DFT results

| crystal | symmetry | case | theory | remark | result |
|---|---|---|---|---|---|
| BaCa | Fd-3m | - | DFT-PBEsol | doubtful: two programs disagree under PBEsol | electron-phonon coupling parameter 0.417 |
| MoP2 | Cmc21 | +2.25% shear strain between [001] and [010] | DFT-PBEsol | doubtful | electron-phonon coupling parameter 0.181; mean free path le of conduction electrons at 300 K 16.30 nm |
| PtRuW2 | Pmmm, No. 47 | - | DFT (r2SCAN) | - | electron-phonon coupling parameter 0.593; mean free path le of conduction electrons at 300 K 8.733 nm |
| Heusler InCu2Y | Fm-3m, No. 225 | - | DFT-PBEsol | doubtful: two programs disagree under PBEsol | electron-phonon coupling parameter 0.327 |